We ran vdW-DF-cx on Pt₅TlPb (space group P4/mmm) and found that its volume of the conventional unit cell (Z = 1) is 129.6 Å³ and its volume per atom is 18.52 Å³.